First-principles data

chalcopyrite GaAgSe2, carriers: holes, per-atom: 0.1
functional: DFT-r2SCAN
superconducting Tc at 0.1 holes/atom (r2SCAN): 0.2 K
r2SCAN-based critical temperature for superconductivity in anisotropic theory under p-type doping of 0.1 holes per atom: 0.3 K
EPC constant λ at a p-type doping level of 0.1 holes/atom (r2SCAN): 0.38
logarithmic average phonon frequency ω_log at 0.1 holes per atom in r2SCAN: 8.2 meV